Calculated properties

1. HLiNd<sub>2</sub>O<sub>3</sub> (space group Immm): DFT-r2SCAN electron Fröhlich coupling constant 1.68, electron-polaron binding energy E<sub>b</sub> 116 meV, conduction-band polaron mass 0.71 mₑ, Fröhlich coupling constant α for holes 2.63, hole-polaron binding energy E<sub>b</sub> 188 meV, hole effective mass including the polaron correction 2.0 mₑ